DFT results

With r2SCAN+rVV10, we obtain for RbGdZnSe3 (Cmcm, #63) a volume of the unit cell (Z = 4) of 681.8 Å³.

Calculations on AcCoGeH (P4/nmm, #129) with r²SCAN yield a volume of the unit cell (Z = 2) of 144.6 Å³.

With HSE, we obtain for ZnSiO3 (zinc metasilicate) (Amm2, #38) a volume of the unit cell (Z = 2) of 131.0 Å³.

Calculations on Cu2SnS3 (Imm2) with r²SCAN yield a volume of the unit cell (12 atoms) of 239.8 Å³ and a volume per atom of 19.98 Å³.

With PET-MAD-S 1.6 (machine-learned potential), we obtain for YScGaN3 (P3m1) a volume of the unit cell (6 atoms) of 70.28 Å³.

With GGA-PBEsol, we obtain for SrGaSn (P6_3/mmc, #194) a volume of the unit cell of 328.8 Å³ and a number of atoms in the cell of 12.

Calculations on ZrNiAuAl (P-3m1, #164) with EAM (force field) yield a volume of the unit cell (Z = 2) of 142.4 Å³ and a volume per atom of 17.80 Å³.

With GGA-PBEsol, we obtain for Cu3AuIn8 (P422, #89) a volume of the unit cell of 237.3 Å³, a number of atoms in the cell of 12 and a volume per atom of 19.78 Å³.

Calculations on Rb4Al2InGa3 (Cm) with GGA-PBEsol yield a volume of the unit cell (20 atoms) of 619.6 Å³ and a volume per atom of 30.98 Å³.

Calculations on Hf2RuZn (P4/mmm) with r²SCAN yield a volume of the unit cell of 69.27 Å³ and a number of atoms in the cell of 4.

With r²SCAN, we obtain for ScBiTe (P4/nmm, #129) a volume of the unit cell of 164.5 Å³ and a number of atoms in the cell of 6.

Calculations on ordered In0.5Al0.5Se (I-42d, #122) with r²SCAN yield a volume of the unit cell (16 atoms) of 446.5 Å³ and a volume per atom of 27.91 Å³.

With N12, we obtain for In2CoNiSb2 (R3m, #160) a volume of the unit cell (hexagonal axes, 18 atoms) of 343.8 Å³.

Calculations on Mn5N3 (I4/mmm, #139) with r²SCAN yield a volume of the unit cell (Z = 2) of 171.5 Å³.

Calculations on Cd2SnSSe2 (P-3m1, #164) with GGA-PBEsol yield a volume of the unit cell of 136.6 Å³ and a number of formula units Z of 1.

With HSE, we obtain for Ga3As3Te4Se2 (P-1, #2) a volume of the unit cell of 297.9 Å³ and a number of atoms in the cell of 12.